PBEsol with spin–orbit coupling gives CaSn (space group #63) a ρ$_{a}$(300 K) of 38 uOhm cm, a 300 K resistivity in the b direction of 64 uOhm cm and a resistivity parallel to c at 300 K of 32 uOhm cm.

r²SCAN predicts that LaCuGa3 (space group I4mm) has a ρ$_{a}$(300 K) of 17 uOhm cm and a resistivity parallel to c at 300 K of 29 uOhm cm.

r²SCAN predicts that La$_{2}$GaP (space group #63) has a ρ$_{a}$(300 K) of 69 uOhm cm, a 300 K resistivity in the b direction of 1100 uOhm cm and a resistivity parallel to c at 300 K of 54 uOhm cm.

r²SCAN gives Hf$_{2}$S (dihafnium sulfide) (space group #164) a ρ$_{a}$(300 K) of 30 uOhm cm and a resistivity parallel to c at 300 K of 15 uOhm cm.

r²SCAN predicts that Ta$_{2}$Co (space group #140) has a ρ$_{a}$(300 K) of 47 uOhm cm and a resistivity parallel to c at 300 K of 50 uOhm cm.

PBEsol with spin–orbit coupling predicts that ScZnSn (space group #194) has a ρ$_{a}$(300 K) of 21 uOhm cm and a resistivity parallel to c at 300 K of 26 uOhm cm.

r²SCAN predicts that YCu$_{2}$ (space group #74) has a ρ$_{a}$(300 K) of 22 uOhm cm, a 300 K resistivity in the b direction of 37 uOhm cm and a resistivity parallel to c at 300 K of 41 uOhm cm.

PBEsol predicts that Fe$_{6}$Ga (space group #166) has a ρ$_{a}$(300 K) of 26 uOhm cm and a resistivity parallel to c at 300 K of 35 uOhm cm.